DFT results

Task: estimate the r2SCAN+rVV10 result for Au6MoZn (space group P4/mmm) (remark: another spin order may be lower).
Answer: total spin moment 3.57 μB per formula unit